Calculated properties

* Cu1 Ga1 Ni1 Zr1 [F-43m, #216]: r2SCAN meta-GGA Ga 4s orbital occupancy per atom 1.2, Ga 4s-band center vs. EF (occupied states) -7.30 eV, Ga 4p orbital occupancy per atom 2.7, Ga 4p-band center vs. EF (occupied states) -3.20 eV
* CuCo2O4H [P321]: r2SCAN+U bulk modulus 188 GPa
* Cl6 W1 [R-3, #148]: r2SCANh a-axis length 6.272 Å, lattice constant c 17.196 Å [observed: a = 6.088, c = 16.68 Å (α)]
* N1 Sn4 [Cmmm, #65]: r2SCAN meta-GGA calculated VBM–CBM gap 0.00 eV
* As1 Ge1 Se1 [Pnna, #52], +4.5% uniaxial strain along [100]: rev-vdW-DF2 calculated minimum direct energy gap 1.097 eV
* Br1 C6 Cl4 N1 O1 [P21, #4]: r2SCAN+D3(BJ)-ATM minimum optical phonon frequency ω_min at the Γ point (imaginary modes negative) 10.47 1/cm
* alpha-BaHf(PO4)2: r2SCAN meta-GGA E_hull 0.0 meV per atom, atomisation energy per atom 6.26 eV/atom, density 4.70 g/cc, formation energy per atom including spin-orbit coupling -3.102 eV/atom
* Cs2 F6 Sc1 Tl1 [Fm-3m, #225]: HSE06 hybrid DFT calculated VBM–CBM gap 6.29 eV
* LaMg2Ni9 [R-3m], (10-11) surface, ending in half a plane of La over Ni: r2SCAN meta-GGA outward displacement of the outermost La atoms relative to the slab centre -0.06 Å
* Pd2 Ta1 [Cmcm, #63], +1.6% biaxial strain in the (001) plane: GGA-PBEsol minimum optical phonon frequency ω_min at the Γ point (imaginary modes negative) 51.54 1/cm
* Ca4 Cl5 P1 [C2/m, #12]: r2SCAN+SOC SOC-induced valence-band spin splitting 0.00 meV, valence-band linear Rashba/Dresselhaus spin-splitting coefficient 0.00 eV Å, spin-splitting energy ΔE (CB) 0.00 meV, linear spin-splitting coefficient of the conduction band 0.00 eV Å
* As1 Fr3 Tl1 [Cmcm, #63]: r2SCAN+rVV10 wavelength at the reflectance minimum 580 nm, reflectance at the dip 25 %